crystal, space group, method, unit cell volume [Å³], number of formula units Z, volume per atom [Å³]
TiMn4Al3, P4/mmm, r2SCAN, 113.5, 1, 14.19